Calculated properties

Q: What does r²SCAN+rVV10 give for a (001) slab of HfTiN₂ (P4/mmm, no. 123)?
A: The surface formation energy is 1.9 J/m^2.

Q: What does r2SCAN give for YPt₂GaSi (P4/nmm, no. 129)?
A: The density of states at the Fermi energy is 0.47 per eV per atom.